Calculated properties

HgSb2 (space group No. 98)
functional: r²SCAN
computed band gap Eg: 0.00 eV

Cd2Na14O9 (space group No. 147), hole carriers
functional: HSE06 + spin-orbit coupling
remark: The holes are so heavy that they may hop rather than move in bands, which the calculation assumes
thermopower at 600 K for a doping level of 1e+18 cm⁻³: 902 μV K⁻¹
thermopower at 600 K for a doping level of 1e+19 cm⁻³: 704 μV K⁻¹
thermopower at 600 K for a doping level of 1e+20 cm⁻³: 505 μV K⁻¹
thermopower at 600 K for a doping level of 1e+21 cm⁻³: 308 μV K⁻¹